DFT results

Task: estimate the DFT (r2SCAN) result for Al₄GaAu₃Y₂ (P4̄m2, #115).
Answer: phonon energy at which the cumulative resistivity at 77 K reaches 50% of its total 9.3 meV

Task: estimate the PBEsol with spin–orbit coupling result for AuLaSb₂ (P4/nmm, #129).
Answer: phonon energy at which the cumulative resistivity at 77 K reaches 50% of its total 10 meV

Q: What does DFT (r2SCAN) give for PdNdGe₂ (Cmcm, #63)?
A: The phonon energy at which the cumulative resistivity at 77 K reaches 50% of its total is 9.8 meV.

Task: estimate the DFT (r2SCAN) result for Ga₃Tb (P6₃/mmc, #194).
Answer: phonon energy at which the cumulative resistivity at 77 K reaches 50% of its total 14 meV

Task: estimate the DFT (r2SCAN) result for In₈NiY₂ (P4/mmm, #123).
Answer: phonon energy at which the cumulative resistivity at 77 K reaches 50% of its total 11 meV

Q: What does DFT (r2SCAN) give for rock-salt ScSe (Fm-3m)?
A: The phonon energy at which the cumulative resistivity at 77 K reaches 50% of its total is 8.0 meV.

Q: What does DFT (r2SCAN) give for GaCdDy (P6̄2m, #189)?
A: The phonon energy at which the cumulative resistivity at 77 K reaches 50% of its total is 12 meV.

Task: estimate the DFT (r2SCAN) result for W3Mo (P2/m).
Answer: phonon energy at which the cumulative resistivity at 77 K reaches 50% of its total 20 meV